DFT results

compound & functional & remark & 600 K thermal conductivity by the Allen-Feldman (AF) method [W/(m K)] \\
\hline
melt-quenched amorphous Al$_{0.45}$Si$_{0.3}$Y$_{0.25}$O$_{1.65}$ & r2SCAN+rVV10 & a learned potential made the glass; this method failed its lab check; its conductivities tend to be low & 1.12 \\